At the r2SCAN+rVV10 level, ZrHf₃CsN₅ in No. 160 shows a cell volume (hexagonal axes, 30 atoms) of 412.2 Å³.
According to DFT (PBE), Li2OsPtB2 in Fdd2 has a unit cell volume (48 atoms) of 609.1 Å³.
According to DFT (PBE), silver tetrachloroaurate in No. 15 has a volume of the unit cell (24 atoms) of 719.0 Å³ and a volume per atom of 29.96 Å³.
According to r2SCAN meta-GGA, PdNiP in No. 189 has a volume of the unit cell of 116.4 Å³ and a number of atoms in the cell of 9.
At the Stillinger-Weber (force field) level, ordered ZnS₀.₅Se₀.₅ in No. 8 shows a volume of the conventional unit cell of 343.0 Å³ and a number of atoms in the cell of 16.
At the DFT (PBEsol) level, FeLi₂Se₃ in No. 8 shows a conventional cell volume of 511.4 Å³ and a number of formula units Z of 4.
According to DFT (PBE), bcc barium metal has a volume of the conventional unit cell of 126.4 Å³ and a number of atoms in the cell of 2.
At the r2SCAN+rVV10 level, Sn₂Li₂Se₃ in No. 14 shows a cell volume (28 atoms) of 684.0 Å³ and a volume per atom of 24.43 Å³.